First-principles data

formula & symmetry & functional & heat capacity at constant pressure at 300 K by PBEsol [J/(mol K)] \\
\hline
trigonal barium disilicide (BaSi2) & P$\bar{3}$m1 & PBEsol, quasi-harmonic to first order, at constant pressure, with the electrons' part, if any & 69.9 \\
MgRuB & Fddd & PBEsol, quasi-harmonic to first order, at constant pressure, with the electrons' part, if any & 61.5 \\
CsCl-type LiPb & - & PBEsol, quasi-harmonic to first order, at constant pressure, with the electrons' part, if any & 49.4 \\
Sm2ThAlC & P4/mmm & PBEsol, quasi-harmonic to first order, at constant pressure, with the electrons' part, if any & 118.5 \\
Cu$_{2}$P$_{5}$Si$_{3}$ & C2 & PBEsol, quasi-harmonic to first order, at constant pressure, with the electrons' part, if any & 212 \\
Rh$_{4}$Si$_{7}$Zr$_{4}$ & I4/mmm & PBEsol, quasi-harmonic to first order, at constant pressure, with the electrons' part, if any & 344 \\
Sc2AlB6 & P6/mmm & PBEsol, quasi-harmonic to first order, at constant pressure, with the electrons' part, if any & 145.8 \\
Ca3Zn5Ge & Imm2 & PBEsol, quasi-harmonic to first order, at constant pressure & 225.9 \\